[PET-MAD-S 1.6 (machine-learned potential)] TiTa2W3 (Amm2, orthorhombic): unit-cell volume = 200.0 Å³, number of atoms in the cell = 12